Calculated properties

## B4 MgO
DFT-r2SCAN results
conventional cell volume (4 atoms): 47.14 Å³

## Au4CaSb2 (space group R-3m)
DFT-r2SCAN results
unit cell volume (hexagonal axes): 476.7 Å³
number of atoms in the cell: 21

## ThCuGa (space group P63/mmc)
DFT-r2SCAN results
unit cell volume: 126.3 Å³
number of atoms in the cell: 6
volume per atom: 21.05 Å³

## Pt2Rh10As3 (space group Cmmm, orthorhombic)
DFT-r2SCAN results
volume of the conventional unit cell (Z = 2): 448.8 Å³

## LaYMgZn (space group F-43m)
DFT-r2SCAN results
unit cell volume (16 atoms): 429.4 Å³

## RbP3 (space group I4/mcm)
PET-OMAD-S (machine-learned potential) results
volume of the unit cell: 508.3 Å³
number of formula units Z: 4

## Rh2MnCa2 (space group C2/c, monoclinic)
DFT-r2SCAN results
volume of the conventional unit cell: 417.2 Å³
number of formula units Z: 4

## TlLi2NaTe3 (space group P4/mmm, tetragonal)
DFT-PBEsol results
unit cell volume: 221.6 Å³
number of formula units Z: 1